We ran r2SCAN meta-GGA on K2Ni3C14Te4 (P6/m) and found that its unit cell volume (Z = 1) is 402.3 Å³. We ran r²SCANh on silver aluminum telluride (AgAlTe2) (I-42d) and found that its unit-cell volume is 490.1 Å³ and its number of atoms in the cell is 16. We ran MACE-MPA-0 (machine-learned potential) on scandium aluminate (ScAlO3) (R3c) and found that its volume of the conventional unit cell (hexagonal axes, Z = 6) is 300.6 Å³. When Ti5Pt (Cmmm) is calculated with PET-OMat-S (machine-learned potential), the unit cell volume (12 atoms) is 198.5 Å³. When Ba5Au4Zn (P4/mmm) is calculated with r2SCAN meta-GGA, the unit cell volume is 321.1 Å³ and the number of atoms in the cell is 10. We ran r2SCAN meta-GGA on HgSiS3 (Pnma) and found that its unit cell volume is 496.0 Å³ and its number of atoms in the cell is 20. We ran DFT (PBE) on CsTlClBr (P4mm) and found that its unit cell volume (4 atoms) is 172.2 Å³. When NbCu2 (P63/mmc) is calculated with PET-MAD-S 1.6 (machine-learned potential), the unit cell volume (Z = 4) is 163.3 Å³. When Rb4Tl2PbHg8CdS16 (F222) is calculated with r2SCAN meta-GGA, the volume of the unit cell is 3775 Å³, the number of atoms in the cell is 128 and the volume per atom is 29.49 Å³. When Rb2SbF5 (I4mm) is calculated with r2SCAN meta-GGA, the cell volume V is 327.5 Å³, the number of atoms in the cell is 16 and the volume per atom is 20.47 Å³. We ran PET-OMat-S+D3(BJ) (machine-learned potential) on BiSb3S4Te2 (Cm) and found that its cell volume V (20 atoms) is 535.3 Å³. When PbCNi3 (Pm-3m) is calculated with DFT-LDA, the unit cell volume (Z = 1) is 56.94 Å³. When ilmenite zinc metastannate is calculated with rigid-ion Morse (force field), the unit cell volume (hexagonal axes) is 336.6 Å³ and the number of atoms in the cell is 30. We ran mBEEF on Mg4CuGa (I422) and found that its unit cell volume is 224.3 Å³ and its number of formula units Z is 2. We ran PET-MAD-S 1.6 (machine-learned potential) on ScAlN2 (P3m1) and found that its cell volume (8 atoms) is 98.80 Å³ and its volume per atom is 12.35 Å³. We ran DFT (PBEsol) on Sn2CdS3 (P-3m1) and found that its cell volume (Z = 1) is 134.2 Å³ and its volume per atom is 22.36 Å³. When Hg3Te2F2 (I213) is calculated with vdW-DF-cx, the unit cell volume (Z = 4) is 676.9 Å³. We ran r2SCAN meta-GGA on Mn4GeS8 (R-3m) and found that its unit cell volume (hexagonal axes, 39 atoms) is 745.3 Å³ and its volume per atom is 19.11 Å³. We ran r2SCAN meta-GGA on Ti8PdSi2Sb4 (I-42m) and found that its conventional cell volume (30 atoms) is 531.0 Å³. We ran r²SCAN+rVV10 on TaOBr2 (C2/m) and found that its unit-cell volume is 361.4 Å³ and its number of atoms in the cell is 16. When KAlSe2 (I4/mcm) is calculated with DFT (PBEsol), the unit cell volume (16 atoms) is 406.5 Å³. When Ta3V3Sb2 (Pmm2) is calculated with DFT (PBE), the volume of the unit cell (8 atoms) is 135.8 Å³ and the volume per atom is 16.98 Å³. We ran DFT-LDA on TlSiTe3 (C2/m) and found that its cell volume (Z = 4) is 611.9 Å³. We ran SevenNet-0 (machine-learned potential) on Al2SnS (I-42d) and found that its unit cell volume is 382.7 Å³ and its number of atoms in the cell is 16.